Calculated properties

Crystal & Symmetry & Theory & Result \\
\hline
GeTe3I2 & R-3m, no. 166 & r2SCAN, averaged at 300 K & mean hole mass 0.80 mₑ \\
AuCrS2 & R-3m & r2SCAN, averaged at 300 K & mean hole mass 0.68 mₑ \\
MgZnC & F-43m, no. 216 & r2SCAN, averaged at 300 K & mean hole mass 0.56 mₑ \\
AcZn3N3 & R-3c & a calculation of effective masses (r2SCAN on HSE06's structure, without spin-orbit coupling) & mean hole mass 0.90 mₑ; density-of-states mass of the electrons 0.48 mₑ; electron mass in the lightest direction 0.41 mₑ; electron mass in the heaviest direction 0.80 mₑ; electrons' distance to the next band at their edge 1.79 eV; density-of-states mass of the holes 2.07 mₑ \\
CaNH & R3m & r2SCAN, averaged at 300 K & mean hole mass 0.84 mₑ \\
cristobalite-type boron arsenate & - & a calculation of effective masses (r2SCAN on HSE06's structure, without spin-orbit coupling) & mean hole mass 3.16 mₑ; density-of-states mass of the electrons 0.66 mₑ; electron mass in the lightest direction 0.62 mₑ; electron mass in the heaviest direction 0.70 mₑ; electrons' distance to the next band at their edge 3.06 eV; density-of-states mass of the holes 9.32 mₑ \\
gurimite (barium orthovanadate) & - & r2SCAN, averaged at 300 K & mean hole mass 3.72 mₑ \\
InPS4 & I-4, no. 82 & r2SCAN, averaged at 300 K & mean hole mass 1.06 mₑ \\
Bi2Mn2Te5 & P-3m1, no. 164 & r2SCAN+rVV10, averaged at 300 K & mean hole mass 0.58 mₑ \\
NaCaYSe3 & Imm2, no. 44 & r2SCAN+rVV10, averaged at 300 K & mean hole mass 0.65 mₑ \\
monoclinic sodium metathioantimonite & - & r2SCAN, averaged at 300 K & mean hole mass 0.41 mₑ \\
chromous sulfide & P4_2/mmc, no. 131 & r2SCAN, averaged at 300 K & mean hole mass 5.58 mₑ \\
SnNCl & Pmmn & r2SCAN, averaged at 300 K & mean hole mass 1.07 mₑ \\
ilmenite-type NiMnO3 & R-3, no. 148 & r2SCAN+U, averaged at 300 K & mean hole mass 1.91 mₑ \\
gallium(III) arsenate & I4_1md, no. 109 & a calculation of effective masses (r2SCAN on HSE06's structure, without spin-orbit coupling) & mean hole mass 1.53 mₑ; density-of-states mass of the electrons 0.27 mₑ; electron mass in the lightest direction 0.26 mₑ; electron mass in the heaviest direction 0.29 mₑ; electrons' distance to the next band at their edge 3.82 eV; density-of-states mass of the holes 1.52 mₑ \\
Zr2COI2 & P2/c, no. 13 & r2SCAN+D4, averaged at 300 K & mean hole mass 0.94 mₑ \\
In2TeSe2 & Cm, no. 8 & r2SCAN+rVV10, averaged at 300 K & mean hole mass 1.541 mₑ \\
Sc3Ga5O12 & P2_1, no. 4 & r2SCAN, averaged at 300 K & mean hole mass 9.10 mₑ \\
CuGaO2 & Pna21 & r2SCAN, averaged at 300 K & mean hole mass 15.28 mₑ \\
Tl2ICl & P4/mmm, no. 123 & r2SCAN+rVV10, averaged at 300 K & mean hole mass 0.56 mₑ \\
BiCl3 & P6322 & r2SCAN+D4, averaged at 300 K & mean hole mass 1.36 mₑ \\
RhPS & P2_13, no. 198 & r2SCAN+rVV10, averaged at 300 K & mean hole mass 0.45 mₑ \\
NaCl-type strontium monoxide & - & r2SCAN, averaged at 300 K & mean hole mass 1.41 mₑ \\
LaAgO2 & R-3m, no. 166 & r2SCAN, averaged at 300 K & mean hole mass 3.72 mₑ \\